First-principles data

Formula	Space group	Method	Result
GaAl3P4	P-43m	r2SCAN	mean Bader charge on gallium atoms 0.92 e; mean Bader charge on aluminum atoms 2.19 e; mean Bader charge on phosphorus atoms -1.87 e
monoclinic GdKSiS4	P21, No. 4	r2SCAN+rVV10	mean Bader charge on potassium atoms 0.85 e; mean Bader charge on gadolinium atoms 1.96 e; mean Bader charge on silicon atoms 2.71 e; mean Bader charge on sulfur atoms -1.38 e
monoclinic Pt2RhCa8	Cm, No. 8	r2SCAN	mean Bader charge on calcium atoms 1.12 e; mean Bader charge on rhodium atoms -2.95 e; mean Bader charge on platinum atoms -2.99 e
orthorhombic Mo3V3Nb2	Immm, No. 71	r2SCAN	mean Bader charge on niobium atoms 0.14 e; mean Bader charge on vanadium atoms 0.58 e; mean Bader charge on molybdenum atoms -0.68 e
monoclinic ZrHf	C2/m, No. 12	r2SCAN	mean Bader charge on hafnium atoms -0.37 e; mean Bader charge on zirconium atoms 0.37 e
tetragonal Ag2Pd5Ti	I4/mmm, No. 139	r2SCAN	mean Bader charge on titanium atoms 1.60 e; mean Bader charge on palladium atoms -0.35 e; mean Bader charge on silver atoms 0.08 e
GaCrGeO6	P42nm	r2SCAN+U	mean Bader charge on gallium atoms 2.05 e; mean Bader charge on chromium atoms 2.23 e; mean Bader charge on germanium atoms 2.57 e; mean Bader charge on oxygen atoms -1.14 e
triclinic NpTl2Te2O8	P-1, No. 2	r2SCAN+U	mean Bader charge on thallium atoms 0.79 e; mean Bader charge on neptunium atoms 2.90 e; mean Bader charge on tellurium atoms 2.33 e; mean Bader charge on oxygen atoms -1.14 e